With PBE, we obtain for BaFe2O4 (space group P6_322) a calculated minimum direct energy gap of 1.74 eV.